Computed values

α-Al4SiC4 (10-10) with a cubic ZrN (100) overlayer
functional: r2SCAN+rVV10
remark: this method failed a lab check: work of separation
work of separation: 2.08 J/m²

Mg6ZnSb (Amm2, No. 38)
functional: DFT-r2SCAN
resistivity times mean free path along worst axis: 25.4 ×10⁻¹⁶ Ω m²